Calculated properties

When FeB-type MnB (Pnma) is calculated with r2SCAN, the growth of the moments for 1% more volume is 0.85 %.